Crystal	Space group	Functional	Result
Co2La2Mg	P4/mbm	PBEsol+DMFT	largest local d moment surviving at long times in the paramagnet 0.491 μB; maximum short-time (τ = 0) d-shell moment 1.487 μB
SrCu3O4	P4/mmm	r²SCAN	log-log slope of magnetic moment versus volume 0.03; bulk modulus of elasticity 71.2 GPa